Mg30FeSnO32 in No. 123; r2SCAN+U; energy above the ground-state hull: 65 meV per atom; density: 3.82 g/cc; energy of formation including the spin-orbit interaction: -2.884 eV atom⁻¹
La2PdPt in No. 38; r2SCAN meta-GGA; unscreened Drude ħω_p: 4.96 eV; minimum Drude plasma frequency over polarization directions: 4.29 eV; lowest plasmon energy: 11.10 eV; absorptance averaged over the solar spectrum in the opaque limit: 46 %; visible transmittance T_vis at a film thickness of 10 nm: 34 %; hyperbolic spectral bandwidth Δ(ħω): 0.00 eV
AsHSe2 in No. 2; r2SCAN+rVV10; energy above the ground-state hull: 41 meV per atom; cohesive energy: 2.75 eV atom⁻¹; density: 4.38 g/cc
Tl2GaVCl6 in No. 2; HSE06 hybrid DFT; calculated direct gap Eg^dir: 2.07 eV; calculated energy gap including spin-orbit interaction: 2.06 eV